At the r²SCAN level, YZn$_3$Si (No. 107) shows a CIELAB lightness L* of 78, an a* coordinate in CIELAB color space of 3, a colour coordinate b* of 0.00 and a chroma C* of 3.
At the r²SCAN level, LaMgPd$_4$ (No. 216) shows a CIELAB lightness L* of 81, an a* coordinate in CIELAB color space of -6, a colour coordinate b* of 9 and a chroma C* of 11.
According to r²SCAN, VBe$_{12}$ (No. 139) has a CIELAB lightness L* of 74, an a* coordinate in CIELAB color space of 2, a colour coordinate b* of -2 and a chroma C* of 3.
At the r²SCAN level, Sr$_3$Zn$_4$Al$_2$ (No. 12) shows a CIELAB lightness L* of 84, an a* coordinate in CIELAB color space of -4, a colour coordinate b* of 7 and a chroma C* of 8.
According to r²SCAN, Sr$_2$In$_{17}$ (No. 166) has a CIELAB lightness L* of 92, an a* coordinate in CIELAB color space of 0.00, a colour coordinate b* of 2 and a chroma C* of 2.
At the r²SCAN level, Cu$_3$Ag (No. 74) shows a CIELAB lightness L* of 86, an a* coordinate in CIELAB color space of 2, a colour coordinate b* of 9 and a chroma C* of 9.
According to r²SCAN, SrIn$_4$Sn$_4$ (No. 137) has a CIELAB lightness L* of 90, an a* coordinate in CIELAB color space of -1, a colour coordinate b* of 2 and a chroma C* of 2.
According to r²SCAN, SrIrCuGa (No. 160) has a CIELAB lightness L* of 78, an a* coordinate in CIELAB color space of 1, a colour coordinate b* of 4 and a chroma C* of 4.
At the r²SCAN level, Y$_6$Mg$_{23}$Te (No. 225) shows a CIELAB lightness L* of 85, an a* coordinate in CIELAB color space of 0.00, a colour coordinate b* of -1 and a chroma C* of 1.
According to r²SCAN, SrNi$_2$Cu$_3$ (No. 191) has a CIELAB lightness L* of 76, an a* coordinate in CIELAB color space of 4, a colour coordinate b* of -5 and a chroma C* of 7.
At the r²SCAN level, InTiS2 (R-3m) shows a CIELAB lightness L* of 78, an a* coordinate in CIELAB color space of -2, a colour coordinate b* of 9 and a chroma C* of 9.
At the r²SCAN+rVV10 level, CsCdBi (No. 129) shows a CIELAB lightness L* of 74, an a* coordinate in CIELAB color space of -9, a colour coordinate b* of 4 and a chroma C* of 10.
At the r²SCAN level, Ta$_6$NbW$_2$ (No. 12) shows a CIELAB lightness L* of 76, an a* coordinate in CIELAB color space of 1, a colour coordinate b* of 1 and a chroma C* of 1.
At the r²SCAN level, Au$_2$PdIn (No. 216) shows a CIELAB lightness L* of 78, an a* coordinate in CIELAB color space of 9, a colour coordinate b* of 22 and a chroma C* of 23.
According to r²SCAN, Sr2ScPd3Sb4 (P-4m2) has a CIELAB lightness L* of 68, an a* coordinate in CIELAB color space of -4, a colour coordinate b* of -2 and a chroma C* of 4.
At the r²SCAN level, Ni$_2$Pd$_2$SnSi (No. 99) shows a CIELAB lightness L* of 78, an a* coordinate in CIELAB color space of -1, a colour coordinate b* of 5 and a chroma C* of 5.